r2SCAN+rVV10 run on thallium neptunium titanium telluride (Tl₃NpTi₂Te₆) in C2/m, monoclinic, Np-237 Moessbauer spectrometry finished: isomer shift against NpAl2 (Np) = 21 mm/s
r2SCAN+U run on KAgMo3O10 in Pnma finished: density = 4.66 g/cm³, energy above competing phases = 30 meV/atom